DFT results

NaMg2NpO6 (space group R3) was studied in r2SCAN shifted to the HSE06 gap + spin-orbit coupling, where its zero-frequency electronic refractive index equals 2.01, its ε_inf equals 4.04, its real part of the complex refractive index at 589 nm equals 2.09, its double refraction at long wavelengths equals 0.034, its optical anisotropy Δn (589 nm) equals 0.049 and its Abbe's number equals 12.
Ba2SrU3N8 (space group R3m) was studied in r2SCAN shifted to the HSE06 gap, where its zero-frequency electronic refractive index equals 2.57, its ε_inf equals 6.61, its real part of the complex refractive index at 589 nm equals 2.80, its double refraction at long wavelengths equals 0.359, its optical anisotropy Δn (589 nm) equals 0.468 and its threshold energy for direct absorption of 1 per micrometer equals 2.57 eV.